Computed values

| Compound | Space group | Theory | Remark | Result |
|---|---|---|---|---|
| Ag3NpI2Cl6 | #12 | r²SCAN+rVV10 | - | nearest-neighbour bond length d(Np–Cl) 2.61 Å; nearest-neighbour bond length d(Ag–I) 2.78 Å; nearest-neighbour bond length d(Ag–Cl) 2.80 Å |
| ZnMnSi | P4/nmm | r2SCAN meta-GGA | not the ground state | transverse wave speed cT in a polycrystalline solid 3.197 km/s; Debye temperature (elastic) 442.8 K |
| C18H12ClN3O3 | P-1 | r²SCAN+D3(BJ)-ATM | - | heat of formation -0.1 eV atom⁻¹ |
| ScNi3Ga2 | #191 | r2SCAN meta-GGA | - | real dielectric function ε1(633 nm) -3.2; imaginary part of the dielectric constant at a wavelength of 633 nm 12 |